Calculated properties

Formula  Space group  Case  Method  Remark  Result  measured
I6Pb2Pt  P2_1/c, monoclinic  -  r²SCAN+rVV10  -  density 7.03 g/cm^3; E_compound − E_competing phases 36 meV per atom; cohesive energy Ec 2.85 eV per atom  -
PdPtSi2  Pmn2_1, orthorhombic  2 + 2 superlattice  PET-MAD-S 1.6 (machine-learned potential)  -  average volume per atom 15.0 Å^3/atom  -
Cr2F12Rb4Sc  I4_1md, tetragonal  -  a study of an altermagnet's splitting in HSE06 (with r²SCAN+U's k-mesh correction)  from a coarse k-mesh  average altermagnetic spin splitting (HSE06) 0.076 eV  -
HfN2Ti  P4/mmm, tetragonal  -1% biaxial strain in the (001) plane  DFT-PBEsol  -  lowest ω_opt(Γ) (< 0 if imaginary) 211.3 1/cm  -
Cl2Te  P2_1/m, monoclinic  -  r²SCAN, of the electrons alone  -  n_max − n_min 1.095; RI 2.770  -
Ba5Zn3Al2Bi  P-6m2  -  DFT-PBEsol  -  average volume per atom 30.7 Å^3/atom  -
cubic perovskite F3LiSr  -  -  r²SCAN0  -  theoretical minimum vertical gap between the valence and conduction bands 10.85 eV; density 4.62 g/cm^3; E_compound − E_competing phases 43 meV per atom  -
Fe2Si  P-3m1, trigonal  -  DFT-r2SCAN  -  enthalpy of formation -0.21 eV per atom  Fe2Si (phase not stated): formation enthalpy -77.9 kJ/mol
COSc2  P4/mmm, tetragonal  -  DFT-r2SCAN  -  density 4.14 g/cm^3; cohesive energy Ec 6.73 eV per atom; N(EF) 0.10 per eV per atom  -
CrMgN2  P6_3/mmc, hexagonal  no spin  DFT-r2SCAN  -  density 5.07 g/cm^3; cohesive energy Ec 4.50 eV per atom  -
ilmenite-type AgO3Sb  -  -  r²SCAN+rVV10  -  magnetic moment 0.00 μB per atom  -
Si3GeSn2  P3m1  (11-20) surface, 6.1 Å film, hydrogen-capped  WC  -  VBM depth below vacuum 4.67 eV  -